DFT results

Quantum ESPRESSO (PBE, charged gate) gives H|Si1Ge1Si1|H at +0.5% strain with 25×10¹² holes per cm² a Stark-induced change in the band gap of -16 meV, a gate voltage of -1.87 V and a capacitive equivalent thickness of 1.76 nm.